Calculated properties

Al7BN8 [#8], point defect P_i / HSE06 / (0/+) CTL above the VBM: 3.04 eV / donor ionization energy (0/+): 2.02 eV / acceptor ionization energy (-/0): 3.16 eV / (-/0) CTL below the CBM: 1.90 eV / (3-/-) CTL above the VBM: 4.10 eV